DFT results

- Li2RhAg (Fm-3m): r²SCAN magnetic moment 0.00 μB per atom
- Ta2Si (I4/mcm), +1% biaxial strain in the (110) plane: PBE average volume per atom 16.5 Å³/atom
- Cs2Ba5Au11Sn2 (R-3m): PBE average volume per atom 32.9 Å³/atom
- akimotoite (MgSiO3) (R-3), at 6 GPa: PBE conduction-band effective mass 0.40 mₑ
- CoPdGeSi(1 1 0) surface (P4mm), 4.6 Å film: LDA (remark: doubtful: it includes the strain energy of another functional's geometry) specific surface energy 1.40 J/m²
- rock-salt lanthanum monoselenide (Fm-3m): PBE DOS within ~0.2 eV of EF 0.643 states/eV per atom, average Fermi velocity 6.408 10⁵ m/s, Hill shear modulus 32.21 GPa, VRH Young's modulus 83.70 GPa, stiffness matrix element C11 170.0 GPa, stiffness matrix element C12 19.24 GPa
- zinc monoselenide: PBEsol on HSE06 bands + spin-orbit coupling spherically averaged electron mobility μn (300 K) 796.7 cm2/V·s, directionally averaged electron mobility in the plane of the applied strain at T = 300 K 796.7 cm2/V·s, μn (300 K, normal to strain plane) 796.7 cm2/V·s, 300 K hole mobility μp, avg. over crystal directions 76.83 cm2/V·s, μh (strain-plane average, 300 K) 76.83 cm2/V·s, μp normal to the strained plane at 300 K 76.83 cm2/V·s; vs experiment: electron mobility 0.054 m²/(V s) (300 K, Hall mobility, highest value), hole mobility 28 cm²/(V s) (300 K, undoped)
- CsAlSe2 (C2/c): HSE06 theoretical band gap Eg 3.77 eV
- WC-type niobium(III) nitride: PBEsol (remark: doubtful) resistivity ρ at 300 K 30.4 μΩ-cm; vs experiment: NbN (phase not stated): resistivity 78 μΩ cm
- Ba2Co2O5 (Cc): r²SCAN+U average volume per atom 15.8 Å³/atom
- NaLi5As2 (R-3m): r²SCAN volumetric mass density 2.81 g/cm3, energy relative to competing phases 30 meV atom⁻¹, cohesive energy 2.59 eV per atom
- Sn2BrF3 (P-3m1): r²SCAN+rVV10 average volume per atom 21.2 Å³/atom
- CaIr2O4 (P2/m): r²SCAN+rVV10 average volume per atom 12.3 Å³/atom
- Heusler Co2TaGa: PBE theoretical band gap Eg 0.00 eV
- LiMn2AsS (P4mm): r²SCAN maximum magnetic moment on an individual atom 3.82 Bohr magnetons, magnetic polarization J 0.00 T, energy advantage of parallel spin alignment over the best alternative arrangement -521 meV per magnetic atom
- Al3PAs2 (I-4m2): PET-OMAD-S (machine-learned potential) compression modulus 72 GPa
- ZrSCl6 (P-1): HSE06 theoretical band gap Eg 3.79 eV
- MnNiCo2Pd12 (I4/mmm): SevenNet-l3i5 (machine-learned potential) Hill shear modulus 60.37 GPa, VRH Young's modulus 160.6 GPa, frequency of the highest optical mode at Γ in the computed cell 234.7 1/cm, mixing enthalpy with respect to P4/mmm MnCoPd6 and P4/mmm NiCoPd6 4.422 meV atom⁻¹, Poisson's ratio (Voigt–Reuss–Hill average) 0.330, polycrystalline longitudinal sound velocity 4.734 km/s
- A-site-ordered perovskite LaMn3Cr4O12: r²SCAN+U modulus of rigidity (G) 114 GPa, Young's modulus E 290 GPa
- CuZnSb (F-43m): linear response in r²SCAN λ 0.43
- L12 PtCu3, +1.2% uniaxial strain along [001]: RPBE average volume per atom 13.4 Å³/atom
- half-Heusler NbRuSb: GW (G₀W₀@PBE) theoretical band gap Eg 0.59 eV
- KY2MnO5 (Immm): r²SCAN+U average volume per atom 13.5 Å³/atom
- Li2ZnCl4 (Fd-3m): DD-r²SCANH with spin-orbit coupling DD-r²SCANH direct–fundamental gap difference Eg,dir − Eg 0.00 eV